Calculated properties

AlB2-type TiB2 [P6/mmm] was studied in PBEsol+DMFT, where its linear specific heat coefficient γ equals 1.146 mJ/(mol K²). Measurements on it find a Sommerfeld coefficient of 1.08 mJ/(mol K²).
MnB4 [Pnnm] was studied in PBEsol+DMFT, where its linear specific heat coefficient γ equals 9.185 mJ/(mol K²).
PtNiSe2 [Pnnm] was studied in PBEsol+DMFT, where its linear specific heat coefficient γ equals 7.656 mJ/(mol K²).
AgCr6Se8 [R-3] (on the lattice of Mo6AgSe8) was studied in PBEsol+DMFT, where its linear specific heat coefficient γ equals 32.23 mJ/(mol K²).
MgCoHf4 [P4/mmm] was studied in PBEsol+DMFT, where its linear specific heat coefficient γ equals 16.062 mJ/(mol K²).
Within PBEsol+DMFT, SnNiRe [P-43m] (at 5 GPa) is found to have a linear specific heat coefficient γ of 9.123 mJ/(mol K²).
Y4Co2Pt2BC [I4/mmm] was studied in PBEsol+DMFT, where its linear specific heat coefficient γ equals 20.28 mJ/(mol K²).
CoHfSi [Pnma] (+5.4% shear strain between [001] and [100]) was studied in PBEsol+DMFT, where its linear specific heat coefficient γ equals 6.225 mJ/(mol K²).
Co3P [I-4] (on the lattice of Mn3P) was studied in PBEsol+DMFT, where its linear specific heat coefficient γ equals 41.20 mJ/(mol K²).
Within PBEsol+DMFT, Ni3Pd2Co2 [Cm] is found to have a linear specific heat coefficient γ of 238.56 mJ/(mol K²).
ScRu2 [Fd-3m] was studied in PBEsol+DMFT, where its linear specific heat coefficient γ equals 9.624 mJ/(mol K²).
Sn2Ni5Pt [I4/mmm] was studied in PBEsol+DMFT, where its linear specific heat coefficient γ equals 12.520 mJ/(mol K²).